Calculated properties

We ran r²SCAN+rVV10 with HSE06 band edges on a Fe-for-Al substitution (Fe_Al) in Al4SnSe7 [Pc, #7] (Wyckoff site 2a, x = 0.5, y = 0.07, z = 0.0) (remark: further charges may be stable) and found that its emission bandwidth at 300 K for electron capture by a center of charge 0 is 0.34 eV.
We ran r²SCAN with HSE06 band edges on a missing N atom (v_N) in α-SrCN2 (Wyckoff position 4c at (0.42, 0.25, 0.32)) and found that its (0/+) defect level above the top of the valence band is 3.58 eV, its (0/+) defect level below the bottom of the conduction band is 1.26 eV, its (−/0) defect level above the top of the valence band is 4.45 eV and its (−/0) defect level below the bottom of the conduction band is 0.38 eV.
We ran r²SCAN on Pd3GaSn2 [Cmcm, #63] and found that its Pd-4d N(E_F) per eV per Pd atom is 0.19, its Ga-4s N(E_F) per eV per Ga atom is 0.065, its Ga-4p N(E_F) per eV per Ga atom is 0.26, its Sn-5s N(E_F) per eV per Sn atom is 0.059 and its Sn-5p N(E_F) per eV per Sn atom is 0.46.
We ran r²SCAN on Hf2Co2Sn [Cmmm, #65] and found that its D(E_F) is 0.58 per eV per atom.